## monoclinic Au2 Ba1 Sr4 (P2<sub>1</sub>/m)
DFT-r2SCAN results
volume of the conventional unit cell: 578.3 Å³
number of formula units Z: 2
volume per atom: 41.31 Å³

## In2Al3Sb5 (C2221)
r2SCAN+rVV10 results
unit cell volume: 1248 Å³
number of atoms in the cell: 40

## TaNbC2 (R-3m)
DFT-r2SCAN results
unit cell volume (hexagonal axes): 268.8 Å³
number of formula units Z: 6
volume per atom: 11.20 Å³

## In3Ga2N2Sb3 (C2)
DFT-r2SCAN results
conventional cell volume (Z = 2): 468.6 Å³

## orthorhombic Au4 Cu1 Ga1 (Cmmm)
DFT-PBEsol results
cell volume V (Z = 2): 188.9 Å³

## monoclinic Au2 Ga2 Pd1 (C2/m)
DFT-r2SCAN results
unit cell volume (Z = 2): 162.3 Å³
volume per atom: 16.23 Å³

## triclinic Ge3 N8 Sn1 Zn4 (P1)
DFT-r2SCAN results
cell volume V (16 atoms): 190.4 Å³

## orthorhombic Si3 Sn1 (Fmm2)
PET-MAD-S 1.6 (machine-learned potential) results
cell volume V: 396.2 Å³
number of atoms in the cell: 16

## tetragonal Cr1 Mo2 N2 Si1 (P4mm)
DFT-r2SCAN results
cell volume: 65.55 Å³
number of atoms in the cell: 6

## rhombohedral As1 Ca1 Te3 (R-3)
r2SCAN+D4 results
conventional cell volume (hexagonal axes, 30 atoms): 1045 Å³

## orthorhombic As4 Cd2 Sb1 Ta1 (Pmm2)
DFT-PBEsol results
cell volume (8 atoms): 221.8 Å³

## GaNbO4 (C2/m)
r2SCAN+D4 results
unit-cell volume (Z = 4): 296.9 Å³

## tetragonal Ge7 Pb1 (I-42m)
PET-OMAD-S (machine-learned potential) results
unit cell volume: 396.7 Å³
number of atoms in the cell: 16
volume per atom: 24.80 Å³

## Ti3V3Al2C4 (P-3m1)
DFT-PBEsol results
unit-cell volume (12 atoms): 138.7 Å³

## tetragonal Ca1 Co2 Zn2 (I4/mmm)
DFT-r2SCAN results
cell volume V: 166.1 Å³
number of atoms in the cell: 10

## tetragonal C1 N3 Ti4 (I4/mmm)
r2SCAN+rVV10+SOC results
volume of the unit cell: 153.3 Å³
number of formula units Z: 2

## tetragonal Au1 Ca1 Zn3 (I4mm)
PET-OMat-S (machine-learned potential) results
unit cell volume: 200.0 Å³
number of formula units Z: 2
volume per atom: 20.00 Å³

## rhombohedral K2 Nb1 O6 Ta1 (R3m)
DFT-PBE results
volume of the conventional unit cell (hexagonal axes, 30 atoms): 397.1 Å³

## tetragonal Hf1 O4 Sn1 (I4<sub>1</sub>/amd)
WC results
cell volume: 312.5 Å³
number of formula units Z: 4
volume per atom: 13.02 Å³

## cubic F6 Ni1 Zr1 (Fm-3m)
PET-OMat-S (machine-learned potential) results
unit-cell volume: 527.3 Å³
number of formula units Z: 4
volume per atom: 16.48 Å³

## rhombohedral Br1 K1 O3 Sb2 (R3m)
r2SCAN+rVV10 results
unit cell volume (hexagonal axes): 485.3 Å³
number of formula units Z: 3

## tetragonal O2 Sb1 Tl1 (P4mm)
MACE-MPA-0+D3(BJ) (machine-learned potential) results
unit cell volume (Z = 1): 78.97 Å³

## orthorhombic Mg1 N1 Na1 (Pbcm)
DFT-r2SCAN results
unit-cell volume (Z = 4): 163.0 Å³

## cubic iron mononitride (F-43m)
DFT-r2SCAN results
cell volume V: 87.60 Å³
number of atoms in the cell: 8
volume per atom: 10.95 Å³

## Ni2In (Pnma)
PET-OMat-S (machine-learned potential) results
cell volume: 166.5 Å³
number of atoms in the cell: 12
volume per atom: 13.88 Å³

## hexagonal Hf4 In1 N2 Sn1 (P-6m2)
DFT-r2SCAN results
unit cell volume: 133.3 Å³
number of formula units Z: 1

## MgCrP2O7 (C2)
r2SCAN+U results
unit cell volume (22 atoms): 242.0 Å³

## cubic Laves phase ScNi<sub>2</sub>
DFT-r2SCAN results
cell volume: 321.1 Å³
number of formula units Z: 8

## tetragonal C2 Hf1 Zr1 (P4/mmm)
r2SCAN+SOC results
conventional cell volume: 51.06 Å³
number of formula units Z: 1

## monoclinic Ba1 Co2 O8 P2 (P2<sub>1</sub>/c)
r2SCAN+U results
volume of the unit cell: 374.9 Å³
number of formula units Z: 2
volume per atom: 14.42 Å³

## monoclinic indium sulfide bromide (P2<sub>1</sub>/c)
DFT-r2SCAN results
volume of the unit cell: 343.6 Å³
number of atoms in the cell: 12

## orthorhombic Hf1 K3 Na1 Te4 (Pnma)
r2SCAN+rVV10 results
volume of the conventional unit cell: 1382 Å³
number of formula units Z: 4